At the r2SCAN level, Cd$_2$Ag$_3$AsO$_6$ [C2/m, No. 12] shows a lattice constant a of 5.596 Å, a lattice constant b of 9.755 Å, a lattice constant c of 6.512 Å, a density of 7.074 g/cm³, a mean distance to the nearest neighbour of 1.987 Å and a β of the conventional cell of 108.2 °.